According to DFT (r2SCAN), MnNaSb in P4/nmm, No. 129 has a basal-plane hole effective mass of 0.44 m₀ and a m*h,∥c of 4.9 m₀.
According to DFT (r2SCAN), GaV6Ti in Amm2, No. 38 has a DOS at the Fermi level of 0.84 per eV per atom.
At the r²SCAN+rVV10 level, TcCu2I6 in R-3, No. 148 shows a θCW of -146 K.
According to DFT (r2SCAN), La8SeO3 in Cm, No. 8 has a ΔHf of -1.68 eV per atom.
According to r²SCAN with HSE06 band edges, a vacant Zn site (Va_{Zn}) in ZnCdMg2S4 in I-42m, No. 121 (remark: further charges may be stable) has a charge-state transition level (3+/2+) referenced to the VBM of 0.02 eV, a charge-state transition level (3+/2+) under the CBM of 3.44 eV, a charge-state transition level (2+/0) referenced to the VBM of 0.82 eV, a charge-state transition level (2+/0) under the CBM of 2.64 eV, a charge-state transition level (1-/2-) referenced to the VBM of 1.95 eV and a charge-state transition level (1-/2-) under the CBM of 1.51 eV.
According to r²SCAN+rVV10, La4SiPTe2 in P2/m, No. 10 has a mean energy of the filled phosphorus 3p states measured from the Fermi level of -2.48 eV, a number of electrons in occupied 5s states per Te atom of 1.6, a mean energy of the filled tellurium 5s states measured from the Fermi level of -11.69 eV, a number of electrons in occupied 5p states per Te atom of 4.4 and a mean energy of the filled tellurium 5p states measured from the Fermi level of -3.42 eV.
At the r²SCAN with spin–orbit coupling level, holes in Ba3Sc2S6 in I4/mmm shows a thermoelectric power at 300 K and a carrier density of 1e+18 cm⁻³ of 485 μV/K, a thermoelectric power at 300 K and a carrier density of 1e+19 cm⁻³ of 286 μV/K, a thermoelectric power at 300 K and a carrier density of 1e+20 cm⁻³ of 97 μV/K and a thermoelectric power at 300 K and a carrier density of 1e+21 cm⁻³ of 26 μV/K.
According to DFT (LDA), GaNb2 in P-62m, No. 189 (remark: doubtful: it includes the strain energy of another functional's geometry) has a ΔHf of -0.21 eV per atom.
According to CHGNet 0.3.0 (machine-learned potential), Zn2Be2MgS5 in R3m, No. 160 (R3m atomic arrangement with 10% mixed pairs) has an E − E(R3m order, 20% unlike pairs) of 1.217 meV per atom.
According to r²SCAN+rVV10, BaNbO3(111) (Pm-3m) on Ga2O3(0001) (R-3c) has a shortest distance across the interface of 1.91 angstrom and an interface dipole barrier of 0.77 eV.
At the r²SCAN shifted to the HSE06 gap level, Li2GeTeO6 in R3, No. 146 shows a direct absorption edge (α = 1 μm⁻¹) of 5.48 eV, a theoretical absorption onset relative to the band gap of 0.23 eV, a direct absorption edge (α = 10 μm⁻¹) of 6.02 eV, an α_direct at λ = 589 nm of 0.00 per μm and a η_max of an ideal 0.5 μm thick solar cell (direct transitions only) of 0.0 %.
At the r²SCAN+rVV10 level, GdO(NO3) in Aem2 shows an antiferromagnetic transition temperature of 5.9 K, a molecular-field ordering temperature of 15 K, a θCW of -18 K, a bandwidth of the spin-wave dispersion of 1.1 meV, a largest spin-wave velocity of 0.33 km s⁻¹ and a slowest spin-wave velocity vsw of 0.02 km s⁻¹.
According to r²SCAN+rVV10, Bi3Se4Br in C2/m (at 300 K) has a median group velocity of heat-carrying phonons along the direction of highest thermal conductivity of 0.95 km s⁻¹ and a median relaxation time τ of the heat carriers in the direction of maximum thermal conductivity of 7.2 ps.
According to HSEsol, Ga2Ca2O5 in Ima2, No. 46 (-2.4% axial strain in the [010] direction) has a lowest photon energy hν with α ≥ 10 μm⁻¹ of 5.541 eV, a 589 nm reflectivity of 8.943 %, a refractive index n (λ = 589 nm) of 1.853, an imaginary part of the refractive index at 589 nm of 0.000, a refractive index n (λ = 193 nm) of 2.146 and an imaginary part of the refractive index at 193 nm of 0.261.
At the SCAN level, Ag2PtF6 in P-3m1 shows a V/N of 12.6 Å^3/atom.
At the DFT (r2SCAN) level, Be4CdS2Se3 in Imm2, No. 44 (+3% axial strain in the [010] direction) (remark: without LO-TO splitting) shows an ω_max(Γ) of 585 cm^-1.
According to DFT (r2SCAN), Ga2Cu2La in I4/mmm, No. 139 has a real permittivity ε′ at 633 nm of -10 and an ε2 at 633 nm of 15.
At the DFT (r2SCAN) level, Ta3B2As in P6_3/mmc, No. 194 shows a theoretical band gap in the presence of spin-orbit coupling of 0.00 eV.
According to r²SCAN+U, Cr2YBa2F11 in P3_2, No. 145 has a B0 of 62 GPa.
At the PET-OMat-S (machine-learned potential) level, ZnCdS2 in R3m, No. 160 shows an average lattice thermal conductivity at 300 K of 7.247 W m-1 K-1, a basal-plane (⊥ c) lattice thermal conductivity at T = 300 K of 7.910 W m-1 K-1, a lattice thermal conductivity κL along c at 300 K of 5.922 W m-1 K-1 and an average lattice thermal conductivity of the isotopically pure crystal at 300 K of 7.478 W m-1 K-1.
At the DFT (r2SCAN) level, AlSc3N2 in P6_3/mmc, No. 194 shows a G of 100 GPa, a modulus of elasticity of 241 GPa, a Poisson ratio (ν) of 0.20, a ρ of 3.62 g/cm3, an inverse volume compressibility of 134 GPa and a universal elastic anisotropy (AU) of 0.03.
At the DFT (r2SCAN) level, a CoVP(0 0 1) slab in Pnma, No. 62 (V-terminated, with P beneath) shows a tensile surface stress τ averaged over in-plane directions of 1.5 N/m.
According to DFT (LDA), AlPO4 in P21 has a theoretical bandgap of 5.53 eV. Experiment gives AlPO4 (phase not stated) an optical gap of 8.1 eV.
At the r²SCAN+U+rVV10 level, MnGe3Cl8 in P1, No. 1 shows an electron DOS mass mde of 2.1 m₀, an effective density of states at the conduction band edge at 300 K of 7.6e+19 cm⁻³, a CB1–CB2 separation within the CBM spin channel of 0.06 eV, a hole mass of 1.2 m₀, a m*_DOS,h of 3.2 m₀ and an effective DOS Nv (T = 300 K) of 1.4e+20 cm⁻³.